Within HSE06+BSE, CsBeBrCl2 [Cc] (-2.4% uniaxial strain along [100]) is found to have a binding energy of the lowest direct exciton of 0.826 eV, an energy of the lowest bright exciton of 5.626 eV and a refractive index at 589 nm with excitons of 1.784.
Within HSE06+BSE, Mg3BeO4 [I-42m, tetragonal] is found to have a binding energy of the lowest direct exciton of 0.685 eV, an energy of the lowest bright exciton of 4.949 eV and a refractive index at 589 nm with excitons of 1.782.
Xe [P63/mmc] (-2.4% biaxial strain in the (0001) plane) was studied in HSE06+BSE, where its binding energy of the lowest direct exciton equals 1.425 eV, its energy of the lowest bright exciton equals 5.935 eV and its refractive index at 589 nm with excitons equals 1.594. Measurements on unstrained Xe (fcc, Fm-3m) find an exciton binding energy of 1.02 eV (Wannier series Rydberg, fitted for n >= 2). Measurements on unstrained Xe (solid, Fm-3m) find a refractive index of 1.443 (at 546.1 nm, solid at the triple point).
AlAg2LiF6 [Fm-3m, cubic] was studied in HSE06+BSE, where its binding energy of the lowest direct exciton equals 1.847 eV and its refractive index at 589 nm with excitons equals 1.640.
Within HSE06+BSE, BiNO2F6 [Cmmm, orthorhombic] is found to have a binding energy of the lowest direct exciton of 3.329 eV and an energy of the lowest bright exciton of 2.751 eV.
ZrNCl [P4/nmm, tetragonal] was studied in HSE06+BSE, where its binding energy of the lowest direct exciton equals 0.475 eV and its refractive index at 589 nm with excitons equals 2.584.
Within HSE06+BSE, ZrCdF6 [Cmme, orthorhombic] is found to have a binding energy of the lowest direct exciton of 1.074 eV, a reflectance at 589 nm of 6.430 % and a refractive index at 589 nm of 1.679.
A-La2O3 was studied in HSE06+BSE (remark: doubtful), where its binding energy of the lowest direct exciton equals 0.490 eV and its refractive index at 589 nm with excitons equals 2.205. When it is measured, the refractive index is 1.89 (at 2000 nm).